First-principles data

| Compound | Space group | Method | Result |
|---|---|---|---|
| LiMnBi | P4/nmm | r²SCAN+rVV10 | unit cell volume (6 atoms) 130.8 Å³ |
| LaPdSn | Imm2 | r2SCAN meta-GGA | unit cell volume (12 atoms) 298.0 Å³ |
| rhombohedral Na3Cr4F12 | R-3 | r²SCAN+U | unit cell volume (hexagonal axes, Z = 3) 743.9 Å³ |
| rhombohedral InLiH2F2 | R3m | PBE+D3(BJ) | unit cell volume (hexagonal axes) 199.0 Å³; number of atoms in the cell 18 |
| La2Y3LuO9 | P3m1 | HSE06 hybrid DFT | unit cell volume 214.6 Å³; number of atoms in the cell 15 |
| trigonal Mn2SnCl6 | P-31m | r²SCAN+U+rVV10 | unit cell volume (9 atoms) 223.6 Å³ |
| NaAgCdS2 | P3m1 | PET-OMAD-S (machine-learned potential) | unit cell volume 105.8 Å³; number of atoms in the cell 5 |
| tetragonal AgCuZnSiSe4 | I-4 | r2SCAN meta-GGA | unit cell volume (Z = 2) 361.6 Å³; volume per atom 22.60 Å³ |
| RbAu5 | P6/mmm | BEEF-vdW | unit cell volume (6 atoms) 142.5 Å³ |
| monoclinic Tl2Mn(SO4)2·6H2O | P21/c | r²SCAN+U+rVV10 | unit cell volume 667.7 Å³; number of atoms in the cell 62 |
| triclinic Ca16HfV15O48 | P-1 | r²SCAN+U | unit cell volume (80 atoms) 871.2 Å³ |
| tetragonal LaMnSi3 | I4mm | r2SCAN meta-GGA | unit cell volume (Z = 2) 181.2 Å³; volume per atom 18.12 Å³ |